When the N interstitial (N_{i}) in B1 CdS is calculated with r2SCAN meta-GGA (remark: may include the filling of a band), the binding energy of one added N atom is -2.75 eV.